Simulation summary

* Ag4 Nb3 O10 Sr2 (space group Cmmm): r2SCAN+rVV10 transparency bandwidth above the lowest plasmon energy 1.62 eV, photon-energy span of the hyperbolic band 1.30 eV, chroma in the L*a*b* color space 6, lightness L* 43, color coordinate a* 4, b* component in CIE L*a*b* color space -4
* Ba1 Cl4 In4 O12 Sr7 (space group Cm): HSE calculated Eg 3.67 eV
* PtGe4 (space group P3121): BEEF-vdW calculated Eg 0.00 eV
* lutetium oxysulphide (space group P-3m1): r²SCAN incompressibility 137 GPa
* Nb2 Zr5 (space group I4/mmm): r²SCAN avg. Bader charge (Zr) 0.18 e, avg. Bader charge (Nb) -0.43 e
* O9 Sr1 V4 (space group P4/n), at 300 kelvin: r2SCAN+U median phonon mean free path for heat conduction 56 nm, median speed of heat-carrying phonons 3.1 km/s, median relaxation time τ of the heat carriers 15 ps
* Cl5 Fr2 Pd1 (space group P4/mmm): HSE largest absolute integrated magnetization in any Pd atomic sphere 0.44 μ_B
* Ba1 Co4 Ho1 O7 (space group Cmc2_1): r2SCAN+U effective hole mass parallel to a 2.1 m_e, hole effective mass along the c axis 4.8 m_e